Simulation summary

V12RuGe3 (Pmmm) | r²SCAN | distance to the convex hull: 10 meV/atom | atomization energy per atom: 4.99 eV per atom | Fermi-level density of states: 0.91 per eV per atom | bare Sommerfeld coefficient: 34.2 mJ/(mol K²) | ρ$_{calc}$: 7.27 g/cm³
AlRh (R-3m) | GGA-PBEsol | average linear CTE at room temperature: 8.658 ×10⁻⁶ K⁻¹ | Grüneisen parameter at room temperature: 1.960 | C$_{p}$(300 K): 45.44 J/(mol K) | S_298.15: 50.54 J/(mol K)
InBa$_{3}$Cl$_{3}$F$_{6}$ (P6$_{3}$/m) | r²SCAN | lattice vibrational entropy at 50 K: 51 J/(mol K) | lattice vibrational entropy at 100 K: 150 J/(mol K) | lattice vibrational entropy at 200 K: 312 J/(mol K) | lattice vibrational entropy at 298 K: 425 J/(mol K) | lattice vibrational entropy at 600 K: 642 J/(mol K) | lattice vibrational entropy at 1000 K: 805 J/(mol K)
Mo (Im-3m) | PBEsol+DMFT | electronic specific heat coefficient C$_{el}$/T: 1.532 mJ/(mol K²) [measured: Sommerfeld coefficient 1.83 mJ/(mol K²) (natural isotopic composition)]